crystal  symmetry  system  experiment  theory  remark  result
triclinic CuTeCl₅  P1̄, No. 2  -  -  r2SCAN+U+rVV10  -  formation energy -0.70 eV/atom
SrCa2Si3O9  P-1  -  -  DFT (r2SCAN)  -  formation energy -3.27 eV/atom
D019 GaTi₃ (101̄1)  -  outermost layer TiGa, subsurface 2 Ti  -  DFT (r2SCAN)  -  tensile surface stress averaged over directions 1.7 N/m
triclinic ScInLi₂SSe₃  P1, No. 1  -  -  hybrid DFT (HSE06)  -  density 3.608 g/cm³; mean distance to the nearest neighbour 2.502 Å; lattice constant a 5.907 Å; lattice constant b 5.942 Å; lattice constant c 7.145 Å; mean distance from the Sc site to its 4 nearest neighbours 2.541 Å
orthorhombic CrBa₂S₃  Pnma, No. 62  -  -  r2SCAN+rVV10  -  electrons per atom (filled shells, Ba 5p) 6.0; band centre from the Fermi level (filled shells, Ba 5p) -13.28 eV; electrons per atom (filled shells, Cr 3d) 4.8; band centre from the Fermi level (filled shells, Cr 3d) -2.10 eV; electrons per atom (filled shells, S 3p) 5.2; band centre from the Fermi level (filled shells, S 3p) -3.16 eV
monoclinic Ba₄PI₂Br  P2/m, No. 10  -  -  r2SCAN+rVV10  -  permittivity at 633 nm (ε1) 1.6; permittivity at 633 nm (ε2) 0.70
monoclinic BaSO₄  P2₁/c, No. 14  -  BaSO4 (barite, Pnma): bulk modulus 58.8 GPa (single crystal, 298 K, Reuss value from single-crystal elastic constants)  DFT (r2SCAN)  -  gap slope with pressure 99.7 meV/GPa; calculated gap slope with log volume -5.67 eV; calculated least direct gap slope with log volume -6.05 eV; hydrostatic bulk modulus 56.9 GPa
tetragonal Ga₄InZn₃Sr₂  P4̄m2, No. 115  -  -  DFT (r2SCAN)  -  resistivity times mean free path along worst axis 21.3 ×10⁻¹⁶ Ω m²
rhombohedral HgCaO₂  R3̄m, No. 166  -  -  DFT (r2SCAN)  -  vibrational free energy (50 K) 51 meV/atom; vibrational free energy (100 K) 48 meV/atom; vibrational free energy (200 K) 33 meV/atom; vibrational free energy (298 K) 9 meV/atom; vibrational free energy (600 K) -103 meV/atom; vibrational free energy (1000 K) -308 meV/atom
Sc2Ni  P-62m  -  -  DFT (r2SCAN)  -  plasma frequency 2.33 eV; rms Fermi velocity 1.82 ×10⁵ m/s; resistivity times mean free path 19.4 ×10⁻¹⁶ Ω m²; lowest plasma frequency 1.39 eV; highest plasma frequency 3.53 eV; resistivity times mean free path along best axis 9.47 ×10⁻¹⁶ Ω m²
RbYS2  R-3m  interstitial H  -  hybrid DFT (HSE06)  -  transition level above valence band (+1/-1) 2.18 eV; transition level below conduction band (+1/-1) 1.08 eV
monoclinic GdAt₂Cl  C2/m, No. 12  -  -  hybrid DFT (HSE06)  -  calculated layer band gap 3.66 eV
tetragonal GdOBr  P4/nmm, No. 129  for T = 600 K  -  r2SCAN+rVV10  -  lattice thermal conductivity (a) 4.6 W/(m K); lattice thermal conductivity (b) 4.6 W/(m K); lattice thermal conductivity (c) 0.62 W/(m K)
thortveitite-type Cd₂As₂O₇  -  -  -  G₀W₀@r2SCAN  -  calculated band gap by G0W0 4.42 eV
AlTaO4  C2/m  at 300 K  -  DFT (r2SCAN)  -  cubic forces at classical thermal displacements percent of harmonic 12; four phonon percent of heat carrying phonons scattering 3; tunnelling percent of conductivity 2
orthorhombic Cu₄Pt₃Mn  Immm, No. 71  double counting: fixed, bands: pbesol, kelvin: 600  -  PBEsol+DMFT at 600 K with a fixed double counting  -  magnetic ions' share of the states at the poorer edge of the gap by DMFT, taken as 0 if there is no gap or a wide band sets it 0.00 %; mean lasting moment of the Mn atoms by DMFT 3.92 μB
Rb2Ag(SCN)3  P21/c  -  -  r2SCAN shifted to the HSE06 gap  -  onset of direct absorption at 1 per μm 4.46 eV; calculated onset above band gap 0.18 eV; onset of direct absorption at 10 per μm 4.90 eV; direct absorption at 589 nm 0.00 per μm; efficiency of an ideal solar cell 0.5 μm thick by direct absorption 0.0 %
orthorhombic SnAu₂CaSe₄  I222, No. 23  valence-band holes  -  HSE06 with spin–orbit coupling  -  highest power factor over relaxation time (300 K) 4.3 ×10¹⁰ W/(m K² s); highest power factor over relaxation time (600 K) 10 ×10¹⁰ W/(m K² s); highest power factor over relaxation time (900 K) 17 ×10¹⁰ W/(m K² s)
C40 TaSi₂  P6₄22, No. 181  under uniaxial strain of +2% in the [112̄0] direction  unstrained TaSi2 (C40, P6222): density 9.14 g/cm³; unstrained TaSi2 (CrSi2 type, P6222): a = 4.773, c = 6.552 Å  DFT (r2SCAN)  -  lattice constant c 6.537 Å; density 8.968 g/cm³; mean distance to the nearest neighbour 2.567 Å; shortest distance from Ta to its first shell of neighbours 2.602 Å; longest distance from Ta to its first shell of neighbours 2.876 Å; mean transverse strain -0.288 %
amorphous Sn56Si23In21 oxide  -  -  -  r2SCAN+rVV10  a learned potential made the glass; this method failed its lab check; its conductivities tend to be low  Allen-Feldman thermal conductivity at 300 K 0.687 W/(m K); thermal diffusivity at 300 K 0.296 mm²/s
tetragonal NbCu₂EuSr₂O₈  I4/mcm, No. 140  -  -  DFT (r2SCAN)  -  hole mass (in the ab plane) 0.54 m_e
TlGaUBr6  P-31c  -  -  r2SCAN+U  -  effective density of valence states at 300 K 1.3e+19 per cm³; distance to the next valence band of its spin 0.17 eV; distance to the valence top of the other spin 0.36 eV
Ba2Mn2As2O  P63/mmc  -  -  r2SCAN+rVV10 with the gap of HSE06, with independent particles  -  film's extinction coefficient k at 365 nm 1.67; film's refractive index n at 365 nm 2.99
monoclinic Y₂GeO₅  C2/c, No. 15  -  -  hybrid DFT (HSE06)  -  lattice thermal conductivity in its best direction at 300 K by the Boltzmann equation in HSE06 3.46 W/(m K)